Computed values

Task: estimate the PBEsol result for RbYS$_{2}$ in R$\bar{3}$m, No. 166.
Answer: static permittivity 12.0

Task: estimate the PBEsol+U result for CuRuTeO$_{6}$ in C2/c, No. 15.
Answer: static permittivity 15.1

Q: What does PBE+D3 give for Sr(NO3)2 in Pa-3?
A: The static permittivity is 6.4.
Experimentally, it has a static permittivity of 5.17.

Task: estimate the r²SCAN result for AgSb$_{2}$F$_{11}$ in I4/mcm, No. 140 (remark: has imaginary modes).
Answer: static permittivity 5.8